Computed values

At the r2SCAN with HSE06 band edges level, BaTe4O9 (space group C2/c) shows an n-type pinning energy below the conduction band minimum of 1.47 eV.
At the r2SCAN with HSE06 band edges level, yttrium borohydride (Y(BH4)3) (space group Fm-3c, No. 226) (remark: only lower bounds) shows an n-type pinning energy below the conduction band minimum of -1.13 eV.